Simulation summary

Calculations on GaAlO₃ (Pna2₁) with r²SCAN yield a total magnetic moment per formula unit of 0.00 μB.
Calculations on MgS (P4/m) with r²SCAN yield a total magnetic moment per formula unit of 0.00 μB.
With HISS, we obtain for HfTiVSe₆ (Cm) (remark: another spin order may be lower) a total magnetic moment per formula unit of 1.56 μB.
With r²SCAN, we obtain for RbFeTi2O6 (P2/m) a total magnetic moment per formula unit of 0.00 μB.
Calculations on Ti₂WO₆ (Pnnm) with r2SCAN+U yield a total magnetic moment per formula unit of 0.00 μB.
With AM05, we obtain for VSe₂ (Imma) (remark: another spin order may be lower) a total magnetic moment per formula unit of 0.99 μB.
Calculations on SrAu₂Sn₂ (I4/mmm) with r²SCAN yield a total magnetic moment per formula unit of 0.00 μB.
With r²SCAN, we obtain for Mo₃O₇F₂ (Amm2) a total magnetic moment per formula unit of 0.00 μB.
Calculations on Cr₂V₄S₉ (C2/c) with r²SCAN yield a total magnetic moment per formula unit of 14.00 μB.
With r²SCAN, we obtain for CoCu (R3̄m) (remark: the magnetic order is undecided) a total magnetic moment per formula unit of 0.00 μB.
With HSE06, we obtain for Ti3AuN (Pm-3m) (remark: doubtful: the cells may be in different spin or electronic states, so their differences needn't come from the stated change) a total magnetic moment per formula unit of 0.57 μB.
With r²SCAN, we obtain for Hf₂NbFe (P4/mmm) a total magnetic moment per formula unit of 0.5 μB.
Calculations on MnAl₄P₄Se (R3m) with HSE06 yield a total magnetic moment per formula unit of 0.00 μB.
Calculations on CoPt₅ (Amm2) with r²SCAN (remark: other calculations of this phase find no net moment) yield a total magnetic moment per formula unit of 3.66 μB.
Calculations on SrLa₂Be₂P₄ON₁₀ (P4bm) with r²SCAN yield a total magnetic moment per formula unit of 0.00 μB.
With SOGGA, we obtain for CuAgCoBr₄ (I4̄) (remark: another spin order may be lower) a total magnetic moment per formula unit of 3.00 μB.